DFT results

Within r²SCAN+rVV10, Y₀.₆₅Zr₀.₁₉Hf₀.₁Ta₀.₀₆O₁.₇ glass (remark: a learned potential made the glass; this method failed its lab check; its conductivities tend to be low) is found to have a harmonic (Allen-Feldman) thermal conductivity at 100 K of 0.478 W/m·K, a harmonic (Allen-Feldman) thermal conductivity at 150 K of 0.656 W/m·K, a harmonic (Allen-Feldman) thermal conductivity at 200 K of 0.777 W/m·K, a harmonic (Allen-Feldman) thermal conductivity at 250 K of 0.859 W/m·K, a harmonic (Allen-Feldman) thermal conductivity at 400 K of 0.982 W/m·K and a harmonic (Allen-Feldman) thermal conductivity at 500 K of 1.02 W/m·K. Within r²SCAN+rVV10, amorphous Hf60Al16Zr16Ba8 oxide (remark: a learned potential made the glass; this method failed its lab check; its conductivities tend to be low) is found to have a harmonic (Allen-Feldman) thermal conductivity at 100 K of 0.375 W/m·K, a harmonic (Allen-Feldman) thermal conductivity at 150 K of 0.520 W/m·K, a harmonic (Allen-Feldman) thermal conductivity at 200 K of 0.631 W/m·K, a harmonic (Allen-Feldman) thermal conductivity at 250 K of 0.714 W/m·K, a harmonic (Allen-Feldman) thermal conductivity at 400 K of 0.849 W/m·K and a harmonic (Allen-Feldman) thermal conductivity at 500 K of 0.892 W/m·K. Within r²SCAN+rVV10, amorphous Si54H46 at 1.704 g/cm³ (remark: a learned potential made the glass; this method failed its lab check; its conductivities tend to be low) is found to have a harmonic (Allen-Feldman) thermal conductivity at 100 K of 0.258 W/m·K, a harmonic (Allen-Feldman) thermal conductivity at 150 K of 0.321 W/m·K, a harmonic (Allen-Feldman) thermal conductivity at 200 K of 0.363 W/m·K, a harmonic (Allen-Feldman) thermal conductivity at 250 K of 0.392 W/m·K, a harmonic (Allen-Feldman) thermal conductivity at 400 K of 0.436 W/m·K and a harmonic (Allen-Feldman) thermal conductivity at 500 K of 0.450 W/m·K. Within r²SCAN+rVV10, amorphous Ge5Te66Se29 (remark: a learned potential made the glass; this method failed its lab check; its conductivities tend to be low) is found to have a harmonic (Allen-Feldman) thermal conductivity at 100 K of 0.130 W/m·K, a harmonic (Allen-Feldman) thermal conductivity at 150 K of 0.135 W/m·K, a harmonic (Allen-Feldman) thermal conductivity at 200 K of 0.136 W/m·K, a harmonic (Allen-Feldman) thermal conductivity at 250 K of 0.137 W/m·K, a harmonic (Allen-Feldman) thermal conductivity at 400 K of 0.138 W/m·K and a harmonic (Allen-Feldman) thermal conductivity at 500 K of 0.138 W/m·K. Se₀.₆₃Sb₀.₂₃Ge₀.₀₉In₀.₀₅ glass was studied in r²SCAN+rVV10 (remark: a learned potential made the glass; this method failed its lab check; its conductivities tend to be low), where its harmonic (Allen-Feldman) thermal conductivity at 100 K equals 0.142 W/m·K, its harmonic (Allen-Feldman) thermal conductivity at 150 K equals 0.151 W/m·K, its harmonic (Allen-Feldman) thermal conductivity at 200 K equals 0.155 W/m·K, its harmonic (Allen-Feldman) thermal conductivity at 250 K equals 0.157 W/m·K, its harmonic (Allen-Feldman) thermal conductivity at 400 K equals 0.159 W/m·K and its harmonic (Allen-Feldman) thermal conductivity at 500 K equals 0.160 W/m·K. Within r²SCAN+rVV10, Al₀.₃₈Zr₀.₃₅Si₀.₂₇O₁.₈₁ glass (remark: a learned potential made the glass; this method failed its lab check; its conductivities tend to be low) is found to have a harmonic (Allen-Feldman) thermal conductivity at 100 K of 0.438 W/m·K, a harmonic (Allen-Feldman) thermal conductivity at 150 K of 0.630 W/m·K, a harmonic (Allen-Feldman) thermal conductivity at 200 K of 0.769 W/m·K, a harmonic (Allen-Feldman) thermal conductivity at 250 K of 0.871 W/m·K, a harmonic (Allen-Feldman) thermal conductivity at 400 K of 1.04 W/m·K and a harmonic (Allen-Feldman) thermal conductivity at 500 K of 1.10 W/m·K. Within r²SCAN+rVV10, Se₀.₅₆S₀.₃₁As₀.₁₃ glass (remark: a learned potential made the glass; this method failed its lab check; its conductivities tend to be low) is found to have a harmonic (Allen-Feldman) thermal conductivity at 600 K of 0.134 W/m·K. silicon calcium oxynitride glass (Si₀.₈₃Ca₀.₁₇O₁.₆₉₆N₀.₀₈₉) was studied in r²SCAN+rVV10 (remark: a learned potential made the glass; this method failed its lab check; its conductivities tend to be low), where its harmonic (Allen-Feldman) thermal conductivity at 100 K equals 0.450 W/m·K, its harmonic (Allen-Feldman) thermal conductivity at 150 K equals 0.624 W/m·K, its harmonic (Allen-Feldman) thermal conductivity at 200 K equals 0.745 W/m·K, its harmonic (Allen-Feldman) thermal conductivity at 250 K equals 0.832 W/m·K, its harmonic (Allen-Feldman) thermal conductivity at 400 K equals 0.986 W/m·K and its harmonic (Allen-Feldman) thermal conductivity at 500 K equals 1.04 W/m·K. Si₀.₆₂Ca₀.₃₈O₁.₆₂ glass was studied in r²SCAN+rVV10 (remark: a learned potential made the glass; this method failed its lab check; its conductivities tend to be low), where its harmonic (Allen-Feldman) thermal conductivity at 100 K equals 0.439 W/m·K, its harmonic (Allen-Feldman) thermal conductivity at 150 K equals 0.591 W/m·K, its harmonic (Allen-Feldman) thermal conductivity at 200 K equals 0.690 W/m·K, its harmonic (Allen-Feldman) thermal conductivity at 250 K equals 0.758 W/m·K, its harmonic (Allen-Feldman) thermal conductivity at 400 K equals 0.875 W/m·K and its harmonic (Allen-Feldman) thermal conductivity at 500 K equals 0.916 W/m·K. Within r²SCAN+rVV10, Si₇N₃ glass (ρ = 2.320 g/cm³) (remark: a learned potential made the glass; this method failed its lab check; its conductivities tend to be low) is found to have a harmonic (Allen-Feldman) thermal conductivity at 100 K of 0.403 W/m·K, a harmonic (Allen-Feldman) thermal conductivity at 150 K of 0.568 W/m·K, a harmonic (Allen-Feldman) thermal conductivity at 200 K of 0.671 W/m·K, a harmonic (Allen-Feldman) thermal conductivity at 250 K of 0.736 W/m·K, a harmonic (Allen-Feldman) thermal conductivity at 400 K of 0.830 W/m·K and a harmonic (Allen-Feldman) thermal conductivity at 500 K of 0.858 W/m·K. Within r²SCAN+rVV10, amorphous Ge44S23Te22Se11 (remark: a learned potential made the glass; this method failed its lab check; its conductivities tend to be low) is found to have a harmonic (Allen-Feldman) thermal conductivity at 600 K of 0.178 W/m·K. Te₀.₄₉Se₀.₃Si₀.₂₁ glass was studied in r²SCAN+rVV10 (remark: a learned potential made the glass; this method failed its lab check; its conductivities tend to be low), where its harmonic (Allen-Feldman) thermal conductivity at 100 K equals 0.107 W/m·K, its harmonic (Allen-Feldman) thermal conductivity at 150 K equals 0.112 W/m·K, its harmonic (Allen-Feldman) thermal conductivity at 200 K equals 0.115 W/m·K, its harmonic (Allen-Feldman) thermal conductivity at 250 K equals 0.116 W/m·K, its harmonic (Allen-Feldman) thermal conductivity at 400 K equals 0.118 W/m·K and its harmonic (Allen-Feldman) thermal conductivity at 500 K equals 0.118 W/m·K. amorphous Sn56Al39In5 oxide was studied in r²SCAN+rVV10 (remark: a learned potential made the glass; this method failed its lab check; its conductivities tend to be low), where its harmonic (Allen-Feldman) thermal conductivity at 100 K equals 0.411 W/m·K, its harmonic (Allen-Feldman) thermal conductivity at 150 K equals 0.581 W/m·K, its harmonic (Allen-Feldman) thermal conductivity at 200 K equals 0.708 W/m·K, its harmonic (Allen-Feldman) thermal conductivity at 250 K equals 0.801 W/m·K, its harmonic (Allen-Feldman) thermal conductivity at 400 K equals 0.954 W/m·K and its harmonic (Allen-Feldman) thermal conductivity at 500 K equals 1.00 W/m·K. Within r²SCAN+rVV10, Ge₀.₄Zr₀.₄Hf₀.₂Ox glass (remark: a learned potential made the glass; this method failed its lab check; its conductivities tend to be low) is found to have a harmonic (Allen-Feldman) thermal conductivity at 600 K of 0.955 W/m·K. Within r²SCAN+rVV10, C₇H₃ glass (ρ = 2.425 g/cm³) (remark: a learned potential made the glass; the glass is under strong stress; this method failed its lab check; its conductivities tend to be low) is found to have a harmonic (Allen-Feldman) thermal conductivity at 600 K of 2.46 W/m·K. Se-Ag glass (10 at.% Ag, balance Se) was studied in r²SCAN+rVV10 (remark: a learned potential made the glass; this method failed its lab check; its conductivities tend to be low), where its harmonic (Allen-Feldman) thermal conductivity at 100 K equals 0.138 W/m·K, its harmonic (Allen-Feldman) thermal conductivity at 150 K equals 0.144 W/m·K, its harmonic (Allen-Feldman) thermal conductivity at 200 K equals 0.147 W/m·K, its harmonic (Allen-Feldman) thermal conductivity at 250 K equals 0.148 W/m·K, its harmonic (Allen-Feldman) thermal conductivity at 400 K equals 0.149 W/m·K and its harmonic (Allen-Feldman) thermal conductivity at 500 K equals 0.149 W/m·K.